Simulation summary

| crystal | space group | functional | reflectivity (450 nm) [%] | reflectivity (550 nm) [%] | reflectivity (633 nm) [%] | reflectivity (650 nm) [%] |
|---|---|---|---|---|---|---|
| Sc<sub>2</sub>VGaN | #123 | r2SCAN meta-GGA | 44 | 56 | 51 | 50 |
| BaNi<sub>2</sub>Si | #59 | r2SCAN meta-GGA | 44 | 55 | 54 | 54 |
| SrAu<sub>3</sub>Al<sub>2</sub> | #63 | r2SCAN meta-GGA | 51 | 55 | 53 | 54 |
| Ca2Cu7Ga3 | P2/m | r2SCAN meta-GGA | 52 | 61 | 75 | 77 |